Calculated properties

r²SCAN gives monoclinic Pm3Os2O10 (space group C2/m) a conventional cell volume of 375.0 Å³, a number of formula units Z of 2 and a volume per atom of 12.50 Å³.